DFT results

RbPb₂F₇ in Cmmm
functional: DFT (r2SCAN)
unit cell volume: 367.6 Å³
number of atoms in the cell: 20

Pd₃Ge in I4/mcm
functional: SevenNet-0 (machine-learned potential)
unit cell volume (Z = 4): 246.4 Å³